First-principles data

At the r2SCAN level, BaMg<sub>9</sub>Ag<sub>2</sub> (space group I4<sub>1</sub>/amd, tetragonal) shows an imaginary part of the dielectric constant due to interband transitions at 3 eV of 6.2 and an imaginary part of the dielectric constant due to interband transitions at 5 eV of 1.5. According to r2SCAN+U, ZnMnSi2O6 (space group C2/c) has an energy above hull (E<sub>hull</sub>) of 11 meV per atom and a mass density of 3.92 g cm⁻³. According to r2SCAN+U+rVV10, AgCu2PdCl6 (space group P-1) has a main component V<sub>zz</sub> of the EFG tensor at Ag of -1.90 ×10²¹ V/m², an asymmetry parameter of the electric field gradient at Ag of 0.62, a main component V<sub>zz</sub> of the EFG tensor at Cu of 7.49 ×10²¹ V/m², an asymmetry parameter of the electric field gradient at Cu of 0.06, a Cu quadrupolar coupling constant C<sub>Q</sub> (absolute value) of 39.8 MHz and a highest NQR transition frequency for Cu of 19.9 MHz. According to strained cells' levels (r2SCAN, without spin-orbit coupling), Pb2P2Se6 (space group R-3) (temperature: 600, bands: hse06, carriers: holes, doping: 19) has a valence-band deformation potential of 2.0 eV. According to r2SCAN, Sm<sub>2</sub>Co<sub>7</sub>B<sub>3</sub> (space group P6/mmm, hexagonal) has a mass density of 8.78 g cm⁻³. According to HSE06, MnTe2O5 (space group Pbcn) has a calculated minimum direct band gap of 3.17 eV and a calculated band gap including spin-orbit coupling of 2.96 eV. At the r2SCAN+rVV10 level, C<sub>28</sub>H<sub>16</sub>Cu<sub>2</sub>F<sub>8</sub>N<sub>2</sub>O<sub>10</sub> (space group P-1, triclinic) shows a Cu quadrupolar coupling constant C<sub>Q</sub> (absolute value) of 50.9 MHz and a highest NQR transition frequency for Cu of 25.5 MHz. At the Boltzmann equation in r2SCAN level, Si<sub>2</sub>Se (space group Ama2, orthorhombic) (temperature: 300, grain: 20) shows a mean κ<sub>lat</sub> at T = 300 K obtained by solving the phonon Boltzmann equation with r2SCAN force constants of 14.43 W/mK, a lowest directional κ<sub>L</sub> at 300 K (r2SCAN, phonon BTE) of 13.20 W/mK, an anisotropy factor κ<sub>lat</sub>(max)/κ<sub>lat</sub>(min) at T = 300 K from the BTE with the r2SCAN meta-GGA of 1.19, a mean relative phonon linewidth at 300 K (BTE, r2SCAN) of 0.78 %, a fraction of the phonon thermal conductivity carried by interband tunneling at 300 K (r2SCAN BTE) of 0.52 % and a direction-averaged κ<sub>L</sub> (r2SCAN, 300 K, 20 nm grains) of 4.72 W/mK. According to r2SCAN, Na<sub>2</sub>CaPaF<sub>8</sub> (space group I-4m2, tetragonal) has an average QTAIM atomic volume of Na of 8.1 Å3, an average QTAIM atomic volume of Ca of 11.4 Å3, an average QTAIM atomic volume of Pa of 16.5 Å3 and an average QTAIM atomic volume of F of 15.0 Å3. According to PBEsol, Cd<sub>2</sub>HgZn<sub>3</sub>Te<sub>6</sub> (space group P31m, trigonal) has a longitudinal sound velocity v<sub>l</sub> (polycrystalline) of 3.314 km s⁻¹, an aggregate shear-wave velocity V<sub>S</sub> of 1.678 km s⁻¹ and a Debye temperature from elastic constants of 178.2 K. At the r2SCAN level, CaMoO<sub>4</sub> (calcium molybdenum oxide) (space group C2/m, monoclinic) (remark: has imaginary modes) shows a highest polar longitudinal optical phonon frequency of 997 cm⁻¹. According to r2SCAN shifted to the HSE06 gap, RbSi<sub>2</sub>O<sub>4</sub>(OH) (space group Pna2<sub>1</sub>, orthorhombic) has a static refractive index n(0) of 1.52, a high-frequency dielectric constant of 2.30, a refractive index at 589 nm of 1.53, a birefringence Δn at long wavelengths of 0.031, a birefringence at a wavelength of 589 nm of 0.032 and an Abbe number (ν<sub>d</sub>) of 82. According to r2SCAN+rVV10, BaCaAsH (space group P6<sub>3</sub>mc, hexagonal) has a Ca quadrupolar coupling constant C<sub>Q</sub> (absolute value) of 1.94 MHz, a highest NQR transition frequency for Ca of 0.416 MHz, a main component V<sub>zz</sub> of the EFG tensor at As of 2.43 ×10²¹ V/m², an asymmetry parameter of the electric field gradient at As of 0.00, an As quadrupolar coupling constant C<sub>Q</sub> (absolute value) of 18.3 MHz and a highest NQR transition frequency for As of 9.15 MHz. At the r2SCAN level, Ag5AuSn2 (space group Pbam) shows a formation enthalpy of 0.02 eV per atom. At the r2SCAN level, Co<sub>4</sub>N (tetracobalt nitride) (space group Pm-3m, cubic) (+2% uniaxial strain parallel to [111]) (remark: without LO-TO splitting) shows a maximum zone-center phonon frequency (no LO-TO splitting) of 669 cm⁻¹. According to r2SCAN, the (11-20) surface of hexagonal YGaO<sub>3</sub> (space group P6<sub>3</sub>cm, hexagonal) has an E<sub>surf</sub> of 0.89 J/m^2.